Q: What does HSE06 hybrid DFT give for Cs5IrO6 [C2/m]?
A: The computed min. direct gap is 1.03 eV.

Task: estimate the HSE06 hybrid DFT result for tetragonal CuInAt4 [I-4].
Answer: computed min. direct gap 1.61 eV, computed SOC-corrected band gap 0.78 eV and computed smallest same-k valence-to-conduction gap with SOC 0.78 eV

Q: What does HSE06 hybrid DFT give for monoclinic BaCoTe2O8 [C2/m]?
A: The computed min. direct gap is 2.53 eV and the computed SOC-corrected band gap is 2.53 eV.

Task: estimate the HSE06 hybrid DFT result for perovskite lanthanum yttrium oxide.
Answer: computed min. direct gap 6.33 eV

Task: estimate the HSE06 hybrid DFT result for C10H4S4 [C2221].
Answer: computed min. direct gap 3.99 eV and computed SOC-corrected band gap 3.99 eV

Q: What does GW (G₀W₀@r2SCAN) give for CdAs2 [I4122]?
A: The computed min. direct gap is 1.41 eV, the quasiparticle weight at the valence band maximum is 0.77, the Z(CBM) is 0.79, the computed SOC-corrected band gap is 0.82 eV and the computed smallest same-k valence-to-conduction gap with SOC is 1.41 eV.
When it is measured, the band gap is 1.0 eV (298 K).

Task: estimate the HSE06 hybrid DFT result for KGaH4 [Pnma].
Answer: computed min. direct gap 6.35 eV and computed SOC-corrected band gap 6.24 eV

Q: What does HSE06 hybrid DFT give for triclinic C8H8INO4S [P-1]?
A: The computed min. direct gap is 4.47 eV, the computed SOC-corrected band gap is 4.37 eV and the computed smallest same-k valence-to-conduction gap with SOC is 4.37 eV.

Task: estimate the HSE06 hybrid DFT result for tetragonal LiAgNp2O2Te2 [P-4m2].
Answer: computed min. direct gap 2.45 eV

Task: estimate the HSE06 hybrid DFT result for orthorhombic MnGa2PuO8 [Cmmm].
Answer: computed min. direct gap 2.05 eV

Task: estimate the r2SCAN+rVV10 result for C8H12BiCu2I5N4 [P-1].
Answer: computed min. direct gap 2.26 eV and computed SOC-corrected band gap 1.39 eV

Q: What does HSE06 hybrid DFT give for C15H12Br2O3 [P-1]?
A: The computed min. direct gap is 3.72 eV and the computed SOC-corrected band gap is 3.72 eV.

Q: What does r2SCAN meta-GGA give for Tl5TiF9 [Pmc21]?
A: The computed min. direct gap is 3.08 eV.

Q: What does HSE06 hybrid DFT give for Fr2NaEuI6 [Fm-3m]?
A: The computed min. direct gap is 0.61 eV.

Task: estimate the HSE06 hybrid DFT result for rhombohedral PaOTeI [R3m].
Answer: computed min. direct gap 0.77 eV, computed SOC-corrected band gap 0.56 eV and computed smallest same-k valence-to-conduction gap with SOC 0.61 eV

Q: What does HSE06 hybrid DFT give for cubic Cs2SbBr6Cl [Fm-3m]?
A: The computed min. direct gap is 1.65 eV, the computed SOC-corrected band gap is 0.86 eV and the computed smallest same-k valence-to-conduction gap with SOC is 1.65 eV.

Task: estimate the HSE06 hybrid DFT result for tetragonal Th2NiPtSn2 [P-4m2].
Answer: computed min. direct gap 0.62 eV and computed SOC-corrected band gap 0.29 eV

Task: estimate the HSE06 hybrid DFT result for Te2S4 [C2/m].
Answer: computed min. direct gap 2.20 eV

Task: estimate the HSE06 hybrid DFT result for monoclinic TcC4H6S4 [C2/m].
Answer: computed min. direct gap 2.50 eV and computed SOC-corrected band gap 2.34 eV

Q: What does r2SCAN+U give for rhombohedral MnZr4(PO4)6 [R-3]?
A: The computed min. direct gap is 4.64 eV.

Q: What does r2SCAN+U give for T′-phase neodymium cuprate (remark: 4f levels left out)?
A: The computed min. direct gap is 1.19 eV.

Q: What does vdW-DF-cx give for Li2WS4 [P-42m]?
A: The computed min. direct gap is 2.34 eV.

Task: estimate the HSE06 hybrid DFT result for triclinic C10H12Cl2N4O2Zn [P-1].
Answer: computed min. direct gap 4.22 eV and computed SOC-corrected band gap 4.19 eV

Task: estimate the HSE06 hybrid DFT result for NaCaMnBr5 [C2/c].
Answer: computed min. direct gap 4.97 eV